DyMo2O9Sb (C2/c, monoclinic) by r²SCAN shifted to the HSE06 gap => refractive index at 60° from [001] at a wavelength of 589 nm 2.09, n (E ∥ b, λ = 589 nm) 2.10, refractive index for 589 nm light polarised at an angle of 26° to the a-axis 2.13
Mn2S4Sn (Cmmm, orthorhombic) by r²SCAN shifted to the HSE06 gap => real part of the refractive index for E ∥ a at 589 nm 2.75, n (E ∥ b, λ = 589 nm) 2.79, refractive index at 589 nm for light polarized along c 2.82
C3F4 (Pbcn, orthorhombic) by r²SCAN+rVV10 shifted to the HSE06 gap => real part of the refractive index for E ∥ a at 589 nm 1.56, n (E ∥ b, λ = 589 nm) 1.53, refractive index at 589 nm for light polarized along c 1.56
EuNpO3 (Pnma) by r²SCAN shifted to the HSE06 gap => real part of the refractive index for E ∥ a at 589 nm 2.89, n (E ∥ b, λ = 589 nm) 2.83, refractive index at 589 nm for light polarized along c 2.72
AtBr2Pb (C2/m, monoclinic) by r²SCAN+rVV10 shifted to the HSE06 gap => n (E ∥ b, λ = 589 nm) 2.16, refractive index for 589 nm light polarised at an angle of 26° to the a-axis 2.23, refractive index at 47° from [001] at a wavelength of 589 nm 2.98
enargite-type copper thiophosphate by r²SCAN shifted to the HSE06 gap => real part of the refractive index for E ∥ a at 589 nm 3.05, n (E ∥ b, λ = 589 nm) 3.06, refractive index at 589 nm for light polarized along c 3.08
Ag2Br6Cs2Mg (R-3m, rhombohedral) by r²SCAN+rVV10 shifted to the HSE06 gap => index of refraction at 589 nm for light polarized perpendicular to the c-axis 1.93, refractive index at 589 nm for light polarized along c 1.83
CeCs4Se8Y3 (R-3m, rhombohedral) by r²SCAN+rVV10 shifted to the HSE06 gap => index of refraction at 589 nm for light polarized perpendicular to the c-axis 2.18, refractive index at 589 nm for light polarized along c 2.12
CoNiO6Te2 (C2, monoclinic) by r²SCAN+U shifted to the HSE06 gap => n (E ∥ b, λ = 589 nm) 2.01, refractive index at 14° from [001] at a wavelength of 589 nm 2.04, refractive index for 589 nm light polarised at an angle of 52° to the a-axis 2.19
C5H16Cl2MgO9P2 (P-1, triclinic) by r²SCAN+rVV10 shifted to the HSE06 gap => refractive index for 589 nm light polarised at an angle of 37° to the b-axis 1.56, refractive index at 28° from [001] at a wavelength of 589 nm 1.59, refractive index for 589 nm light polarised at an angle of 38° to the a-axis 1.63
Cl6NaTiTl2 (P-1, triclinic) by r²SCAN+U+rVV10 shifted to the HSE06 gap => refractive index at 589 nm nearly normal to the ac plane 1.97, refractive index at 10° from [001] at a wavelength of 589 nm 1.97, refractive index for 589 nm light polarised at an angle of 29° to the a-axis 1.98
Br4I2PuRb2 (C2/m, monoclinic) by r²SCAN+rVV10 shifted to the HSE06 gap => n (E ∥ b, λ = 589 nm) 2.01, refractive index at 16° from [001] at a wavelength of 589 nm 2.03, refractive index for 589 nm light polarised at an angle of 17° to the a-axis 2.16
scandium(III) sulfide (P-1, triclinic) by r²SCAN shifted to the HSE06 gap => n(589 nm) nearly ⊥ ab 2.79, refractive index for 589 nm light polarised at an angle of 28° to the a-axis 2.84, refractive index for 589 nm light polarised at an angle of 58° to the b-axis 2.85
Ba5In2Sb6 (Pbam, orthorhombic) by r²SCAN+rVV10 shifted to the HSE06 gap => real part of the refractive index for E ∥ a at 589 nm 3.76, n (E ∥ b, λ = 589 nm) 3.69, refractive index at 589 nm for light polarized along c 3.94
Co11CuO16 (P2/m, monoclinic) by r²SCAN+U shifted to the HSE06 gap => n (E ∥ b, λ = 589 nm) 2.76, refractive index for 589 nm light polarised at an angle of 23° to the a-axis 2.81, refractive index at 23° from [001] at a wavelength of 589 nm 2.93
rutile hafnium oxide (P4_2/mnm, tetragonal) by r²SCAN shifted to the HSE06 gap => index of refraction at 589 nm for light polarized perpendicular to the c-axis 2.01, refractive index at 589 nm for light polarized along c 2.12; vs observed: HfO2 (phase not stated): refractive index = 1.95 (infrared)
Cl4MnNi (P2/m, monoclinic) by r²SCAN+U+rVV10 shifted to the HSE06 gap => refractive index at 589 nm for light polarized along c 1.86, real part of the refractive index for E ∥ a at 589 nm 1.91, n (E ∥ b, λ = 589 nm) 1.92
CsIn3 (I-4m2, tetragonal) by r²SCAN shifted to the HSE06 gap => index of refraction at 589 nm for light polarized perpendicular to the c-axis 3.46, refractive index at 589 nm for light polarized along c 4.36
Na3S6Sr2U (C2/m, monoclinic) by r²SCAN+rVV10 shifted to the HSE06 gap => n(589 nm) nearly ⊥ ab 2.18, n (E ∥ b, λ = 589 nm) 2.23, refractive index for 589 nm light polarised at an angle of 4° to the a-axis 2.24
AgO8S2Te (C2/m, monoclinic) by r²SCAN+rVV10 shifted to the HSE06 gap => RI at 589 nm (almost normal to the bc plane) 1.90, refractive index for 589 nm light polarised at an angle of 8° to the b-axis 2.10, refractive index at 7° from [001] at a wavelength of 589 nm 2.16
Bi3FO4 (C2/c, monoclinic) by r²SCAN shifted to the HSE06 gap + spin-orbit coupling => n (E ∥ b, λ = 589 nm) 2.29, refractive index for 589 nm light polarised at an angle of 4° to the a-axis 2.32, n(589 nm) nearly ⊥ ab 2.39
C7H8S3 (P2_12_12_1, orthorhombic) by r²SCAN+rVV10 shifted to the HSE06 gap => real part of the refractive index for E ∥ a at 589 nm 1.99, n (E ∥ b, λ = 589 nm) 1.88, refractive index at 589 nm for light polarized along c 1.86
C18H14Cl2N2O2 (P-1, triclinic) by r²SCAN+rVV10 shifted to the HSE06 gap => refractive index for 589 nm light polarised at an angle of 45° to the a-axis 1.66, refractive index at 21° from [001] at a wavelength of 589 nm 1.92, refractive index for 589 nm light polarised at an angle of 34° to the b-axis 2.01
O8Pb2Ti3 (C2/m, monoclinic) by r²SCAN+rVV10 shifted to the HSE06 gap => refractive index for 589 nm light polarised at an angle of 11° to the a-axis 2.39, n (E ∥ b, λ = 589 nm) 2.43, refractive index at 30° from [001] at a wavelength of 589 nm 2.47
Ca2O6TaV (P2_1/c, monoclinic) by r²SCAN+U shifted to the HSE06 gap => refractive index for 589 nm light polarised at an angle of 22° to the a-axis 2.14, refractive index for 589 nm light polarised at an angle of 23° to the b-axis 2.19, refractive index at 50° from [001] at a wavelength of 589 nm 2.20
O3SrV (Cmcm, orthorhombic) by r²SCAN+U shifted to the HSE06 gap => real part of the refractive index for E ∥ a at 589 nm 1.71, n (E ∥ b, λ = 589 nm) 1.87, refractive index at 589 nm for light polarized along c 1.81
AlCaCl5 (C2/c, monoclinic) by r²SCAN+rVV10 shifted to the HSE06 gap => RI at 589 nm (almost normal to the bc plane) 1.63, n (E ∥ b, λ = 589 nm) 1.64, refractive index at 7° from [001] at a wavelength of 589 nm 1.66
K3Na2I5 (Immm) by r²SCAN shifted to the HSE06 gap + spin-orbit coupling => real part of the refractive index for E ∥ a at 589 nm 1.81, n (E ∥ b, λ = 589 nm) 1.81, refractive index at 589 nm for light polarized along c 1.82
CeK2ScTe4 (P2/m, monoclinic) by r²SCAN+rVV10 shifted to the HSE06 gap => refractive index along c* at a wavelength of 589 nm 2.45, n (E ∥ b, λ = 589 nm) 2.71, real part of the refractive index for E ∥ a at 589 nm 2.74
AlN3Sr3 (P2_1/c, monoclinic) by r²SCAN shifted to the HSE06 gap => refractive index for 589 nm light polarised at an angle of 18° to the a-axis 2.41, refractive index at 14° from [001] at a wavelength of 589 nm 2.44, n (E ∥ b, λ = 589 nm) 2.48
Na3FeO3 (Cc) by r²SCAN+U shifted to the HSE06 gap => refractive index at 10° from [001] at a wavelength of 589 nm 1.76, RI at 589 nm (almost normal to the bc plane) 1.78, n (E ∥ b, λ = 589 nm) 1.79
C5H5ClN2 (P2_1/c, monoclinic) by r²SCAN+rVV10 shifted to the HSE06 gap => n (E ∥ b, λ = 589 nm) 1.67, refractive index at 4° from [001] at a wavelength of 589 nm 1.91, RI at 589 nm (almost normal to the bc plane) 2.00